First-principles data

Compound, Symmetry, System, Functional, Result
PtAsS, "P-6m2, #187", -, r2SCAN meta-GGA, least plasma energy over polarisations 0.77 eV; share of sunlight that a flat surface absorbs 65 %; transmittance of daylight through a film 200 nm thick 0.0 %
Cu2BaAs2, "I4/mmm, #139", -, r2SCAN meta-GGA, least plasma energy over polarisations 3.37 eV; share of sunlight that a flat surface absorbs 49 %; plasmonic quality −ε1/ε2 at 555 nm 0.00; reflectance at 555 nm 32 %; transmittance of daylight through a film 10 nm thick 62 %; contrast of the reflectance between polarisations at 555 nm 13 points
Cu2CsSe2, "Pmm2, #25", "wavelength: 633, thickness: 10", r2SCAN meta-GGA, least plasma energy over polarisations 0.08 eV; width of the clear window above the lowest plasmon 1.23 eV; reflectance at 633 nm 22 %; plasmonic quality −ε1/ε2 at 633 nm 0.00; lightness L* 32; redness a* 31
MoLiO3, "Imm2, #44", "wavelength: 633, thickness: 10", DFT (PBEsol), least plasma energy over polarisations 4.78 eV; ratio of the second-greatest to the greatest of the three principal plasma energies 1; width of the hyperbolic range of photon energy 0.00 eV
Au2PtCs3, "P63/mmc, #194", "wavelength: 1064, thickness: 10", DFT (PBEsol), least plasma energy over polarisations 1.05 eV; width of the clear window above the lowest plasmon 0.00 eV; reflectance at 1064 nm 38 %; plasmonic quality −ε1/ε2 at 1064 nm 0.23; lightness L* 61; redness a* 7
AgMgCa, "Pnma, #62", "wavelength: 350, thickness: 10", DFT (PBEsol), least plasma energy over polarisations 4.19 eV; ratio of the second-greatest to the greatest of the three principal plasma energies 0.90; reflectance at 350 nm 59 %; plasmonic quality −ε1/ε2 at 350 nm 1.34; lightness L* 92; redness a* -1
ThGeS, "I4/mmm, #139", "wavelength: 633, thickness: 10", r²SCAN+rVV10, least plasma energy over polarisations 1.27 eV; reflectance at 633 nm 39 %; plasmonic quality −ε1/ε2 at 633 nm 0.00; lightness L* 68; redness a* 0.00; yellowness b* 1
lutetium dodecaboride, "Fm-3m, #225", "wavelength: 633, thickness: 10", r2SCAN meta-GGA, least plasma energy over polarisations 5.45 eV; width of the clear window above the lowest plasmon 0.00 eV; reflectance at 633 nm 27 %; plasmonic quality −ε1/ε2 at 633 nm 0.00; lightness L* 63; redness a* -3
Ra3KF6, "R-3m, #166", -, r2SCAN meta-GGA, least plasma energy over polarisations 0.02 eV; share of sunlight that a flat surface absorbs 74 %
HfTa15O35, Amm2, "wavelength: 633, thickness: 10", DFT (PBEsol), least plasma energy over polarisations 0.01 eV; ratio of the second-greatest to the greatest of the three principal plasma energies 0.99; width of the clear window above the lowest plasmon 1.00 eV; reflectance at 633 nm 27 %; plasmonic quality −ε1/ε2 at 633 nm 0.00; lightness L* 42
PbLu4C2Sb, "P-6m2, #187", "wavelength: 633, thickness: 10", r²SCAN+rVV10, least plasma energy over polarisations 0.53 eV; reflectance at 633 nm 54 %; plasmonic quality −ε1/ε2 at 633 nm 0.00; lightness L* 78; redness a* -2; yellowness b* 6
NaAgSb, F-43m, -, r2SCAN meta-GGA, least plasma energy over polarisations 5.16 eV; share of sunlight that a flat surface absorbs 41 %; plasmonic quality −ε1/ε2 at 633 nm 1.63; reflectance at 633 nm 64 %; transmittance of daylight through a film 10 nm thick 83 %; contrast of the reflectance between polarisations at 633 nm 0 points
Ba2PdTe4, Immm, "wavelength: 633, thickness: 10", DFT (PBEsol), least plasma energy over polarisations 0.37 eV; width of the clear window above the lowest plasmon 0.00 eV; reflectance at 633 nm 37 %; plasmonic quality −ε1/ε2 at 633 nm 0.00; lightness L* 65; redness a* 2
Sn3TaS2, R3m, "wavelength: 633, thickness: 10", r2SCAN meta-GGA, least plasma energy over polarisations 2.89 eV; reflectance at 633 nm 77 %; plasmonic quality −ε1/ε2 at 633 nm 0.69; lightness L* 88; redness a* 2; yellowness b* 6
NbSbS2, "R-3m, #166", "wavelength: 633, thickness: 10", r2SCAN meta-GGA, least plasma energy over polarisations 2.93 eV; reflectance at 633 nm 69 %; plasmonic quality −ε1/ε2 at 633 nm 0.89; lightness L* 84; redness a* 0.00; yellowness b* 6
Cd3Si8C8, "P3m1, #156", "wavelength: 450, thickness: 10", r2SCAN meta-GGA, least plasma energy over polarisations 0.00 eV; ratio of the second-greatest to the greatest of the three principal plasma energies 1; reflectance at 450 nm 22 %; plasmonic quality −ε1/ε2 at 450 nm 0.05; lightness L* 82; redness a* -10